Computed values

RbNaLi6Si2O8 (space group C2/m), (100) surface, ending in Rb over 2 O, from the bulk band edges by r2SCAN meta-GGA => surface electron affinity -1.6 eV
Cs2GeSe3 (2 0 -1) (space group C2/m), Cs-terminated, with Se beneath by r2SCAN+rVV10 => outer atoms move out from slab middle (Cs) -0.37 Å
Ba6Zn2Ta3WO18 (1 1 6) (space group I4/mmm) by r2SCAN meta-GGA => surface ionization energy 3.3 eV
K2SrNi(NO2)6 (space group Fm-3) by HSE06 hybrid DFT => computed least direct gap 3.84 eV
Li2MgPt2O6 (space group C2/m) by r2SCAN meta-GGA => cohesive energy with spin-orbit coupling 4.46 eV/atom
Lu2Os2Si2C (space group C2/m) by r2SCAN meta-GGA => states at Fermi level with spin-orbit coupling 0.25 per eV per atom, cohesive energy with spin-orbit coupling 6.59 eV/atom
AsIF3 (space group Pc) by r2SCAN+rVV10 => interband ε2 (0.5 eV) 0.02, interband ε2 (0.75 eV) 0.06, interband ε2 (1 eV) 0.06, interband ε2 (1.25 eV) 0.07, interband ε2 (1.5 eV) 0.11, interband ε2 (2 eV) 1.4
Pt2VGe (space group Pmma) by r2SCAN meta-GGA => Neel temperature 438 K, mean field temperature 709 K, Curie Weiss temperature -799 K, magnon bandwidth 254 meV, slowest magnon speed 77 km/s